Calculations on amorphous As23Te68S9 with r2SCAN with HSE06's shift (remark: a learned potential made the glass; this method failed a lab check: Tauc gap, between like materials) yield a calculated Tauc band gap of 0.576 eV.
With r2SCAN+rVV10, we obtain for MnS6F2 (C2/m) a shortest S–S distance of 2.05 Å and a nearest-neighbour Mn–F distance of 2.15 Å.
With TASK, we obtain for MgZnS2 (Cm) (remark: doubtful: the differences between the cells may be largely numerical noise or rounding) an electron effective mass m* of 0.30 m₀.
Calculations on Pd2IrO6 (Pnnm) with DFT (r2SCAN) yield a bulk modulus K of 206 GPa.
Calculations on Ba2GeN (P2_1/c) with hybrid DFT (HSE06) yield a calculated Eg of 0.6 eV.
With DFT (r2SCAN), we obtain for RuCu8 (I4/mmm) (under 12 GPa pressure) a min. optical phonon freq. at Γ (imag. as negative) of 156.4 cm-1.
With DFT (r2SCAN), we obtain for CaScNi2Ga (Imm2) a 3d-projected local density of states at the Fermi level per eV per calcium atom of 0.35, a 3d-projected local density of states at the Fermi level per eV per scandium atom of 0.84, a 3d-projected local density of states at the Fermi level per eV per nickel atom of 0.58, a 4s-projected local density of states at the Fermi level per eV per gallium atom of 0.028 and a 4p-projected local density of states at the Fermi level per eV per gallium atom of 0.93.
With DFT (r2SCAN), we obtain for CuTa2O6 (P42/mnm) an atomic volume of 11 Å^3/atom.
Calculations on Sc3Mg3Pt2 (P-62m) with DFT (r2SCAN) yield a free-carrier plasma energy without interband screening of 3.56 eV, a minimum Drude plasma frequency over polarization directions of 3.30 eV, a lowest plasmon frequency of 12.28 eV, a −Re(ε)/Im(ε) at a wavelength of 633 nm of 0.62, a solar absorptance αs (opaque) of 36 % and a visible transmittance T_vis at a film thickness of 10 nm of 30 %.
With DFT (r2SCAN), we obtain for the lutetium/Ga2AsSb (001) metal-semiconductor junction a specific interface energy γi of -2.91 J/m^2.
With DFT (r2SCAN), we obtain for Mo2Sb3 (C2/m) a 46 component of the elastic stiffness tensor in Voigt notation of -11.8 GPa.
Calculations on a N atom occupying an O lattice site in Ag2MgGeO4 (I-4) with hybrid DFT (HSE06) yield a (0/-1) defect level above the top of the valence band of 1.72 eV and a (0/-1) defect level below the bottom of the conduction band of 0.26 eV.
With r2SCAN+U, we obtain for SrPuBr6 (R-3) a heat of formation of -1.9 eV/atom.
Calculations on Ca2B6O11 (P2_1/c) with DFT (r2SCAN) yield a 46 component of the elastic stiffness tensor in Voigt notation of 22.6 GPa.
Calculations on ThS (Fm-3m) with DFT (r2SCAN) yield an average Bader volume of Th of 22.9 Å³ and an average Bader volume of S of 23.9 Å³.
Calculations on Pr3ReO8 (P2_1/c) with DFT (r2SCAN) yield a 46 component of the elastic stiffness tensor in Voigt notation of 19.4 GPa.
Calculations on D0a MoNi3 with DFT (r2SCAN) yield a rate of change of the top mode's frequency with pressure of 2.5 cm-1/GPa, a −∂ln ν/∂ln V for the topmost phonon mode of 2.33, a min. Grüneisen γ (modes ≥ 50 cm-1) of 1.4 and a B of 255 GPa.
With DFT (r2SCAN), we obtain for Fe2IrGa (F-43m) a site-projected magnetic moment of Ir of 0.41 μ_B and a site-projected magnetic moment of Ga of -0.05 μ_B.
Calculations on LiIn2AsTe2 (I-4m2) with PBEsol+D3 yield a min. optical phonon freq. at Γ (imag. as negative) of 27.82 cm-1.
Calculations on FeInIrS5 (P-1) with r2SCAN+rVV10 yield a calculated Eg (direct) of 0.36 eV.
Calculations on TlBiS2 (R-3m) with MS2 yield a heat of formation of -0.4 eV/atom.
With r2SCAN+rVV10, we obtain for cubic LuPd (100) on hexagonal CaTa4O11 (11-22) a shortest interatomic distance across the interface of 2.06 Å and an interface dipole Δ of -0.35 eV.
With r2SCAN+rVV10, we obtain for AgZn2AlTe4 (I-42m) (300 K) a phonon thermal conductivity along the a axis of 4.7 W m⁻¹ K⁻¹, a lattice thermal conductivity along the b axis of 4.7 W m⁻¹ K⁻¹ and a lattice part of the thermal conductivity along c of 4.0 W m⁻¹ K⁻¹.
Calculations on KTa(BO3)2 (Pa-3) with hybrid DFT (HSE06) yield a calculated Eg of 5.4 eV.